Computed values

Ce₂TiO₅ [Pnma] | r²SCAN+U | magnetic moment: 2.0 μB per formula unit